Calculated properties

At the r²SCAN level, Ga5C4 (P-1, no. 2) shows a cell volume (54 atoms) of 804.6 Å³ and a volume per atom of 14.90 Å³. According to GGA-PBEsol, Ir6Zn3Zr2Al (Immm, no. 71) has a unit cell volume (Z = 2) of 352.5 Å³. At the PET-MAD-S 1.6 (machine-learned potential) level, CuBiN2 (I-42d, no. 122) shows a unit cell volume (Z = 4) of 231.8 Å³. At the r²SCAN level, ZrAu2 (I4/mmm, no. 139) shows a cell volume V (Z = 2) of 112.6 Å³ and a volume per atom of 18.76 Å³.